Calculated properties

| Formula | Theory | Ideal work of separation (W_sep) [J m⁻²] | Shortest distance across the interface [angstrom] | Work function of Pt minus that of TaN [eV] |
|---|---|---|---|---|
| TaN(10-11) [P-6m2] covered by Pt(100), coincidence cell 4 | r2SCAN+rVV10 | 5.90 | 2.60 | 1.57 |